{"compound": "tetragonal Mg4ScSe5(100) surface", "space_group": "I4/mmm", "system": "slab thickness = 5.8 Å", "method": "DFT-PBEsol", "E_vac − EF [eV]": 3.51}